{"compound": "Mn6FeIr", "space_group": "P4/mmm", "method": "r2SCAN", "imaginary part of the dielectric constant due to interband transitions at 0.5 eV": 29, "imaginary part of the dielectric constant due to interband transitions at 0.75 eV": 27, "imaginary part of the dielectric constant due to interband transitions at 1 eV": 29, "imaginary part of the dielectric constant due to interband transitions at 1.25 eV": 34, "imaginary part of the dielectric constant due to interband transitions at 1.5 eV": 37, "imaginary part of the dielectric constant due to interband transitions at 2 eV": 30}
{"compound": "rhombohedral Hf2AlN", "space_group": "#166", "method": "r2SCAN", "imaginary part of the dielectric constant due to interband transitions at 3 eV": 17, "imaginary part of the dielectric constant due to interband transitions at 5 eV": 5.8}
{"compound": "orthorhombic La4CoInTe", "space_group": "#63", "method": "r2SCAN", "imaginary part of the dielectric constant due to interband transitions at 3 eV": 9.5, "imaginary part of the dielectric constant due to interband transitions at 5 eV": 8.7}
{"compound": "Ti2PdSn", "space_group": "I4/mmm", "method": "r2SCAN", "imaginary part of the dielectric constant due to interband transitions at 3 eV": 12, "imaginary part of the dielectric constant due to interband transitions at 5 eV": 12}
{"compound": "rhombohedral ScZrPd2Sn2", "space_group": "#160", "method": "r2SCAN", "imaginary part of the dielectric constant due to interband transitions at 0.5 eV": 30, "imaginary part of the dielectric constant due to interband transitions at 0.75 eV": 11, "imaginary part of the dielectric constant due to interband transitions at 1 eV": 4.6, "imaginary part of the dielectric constant due to interband transitions at 1.25 eV": 2.8, "imaginary part of the dielectric constant due to interband transitions at 1.5 eV": 6.1, "imaginary part of the dielectric constant due to interband transitions at 2 eV": 13}
{"compound": "monoclinic RhPdSb4", "space_group": "#14", "method": "r2SCAN", "imaginary part of the dielectric constant due to interband transitions at 3 eV": 19, "imaginary part of the dielectric constant due to interband transitions at 5 eV": 7.2}
{"compound": "orthorhombic BaAgIn2Sn", "space_group": "#44", "method": "r2SCAN", "imaginary part of the dielectric constant due to interband transitions at 0.5 eV": 40, "imaginary part of the dielectric constant due to interband transitions at 0.75 eV": 28, "imaginary part of the dielectric constant due to interband transitions at 1 eV": 25, "imaginary part of the dielectric constant due to interband transitions at 1.25 eV": 22, "imaginary part of the dielectric constant due to interband transitions at 1.5 eV": 19, "imaginary part of the dielectric constant due to interband transitions at 2 eV": 25}
{"compound": "rhombohedral Sc3Rh4Ga", "space_group": "#166", "method": "r2SCAN", "imaginary part of the dielectric constant due to interband transitions at 3 eV": 9.1, "imaginary part of the dielectric constant due to interband transitions at 5 eV": 16}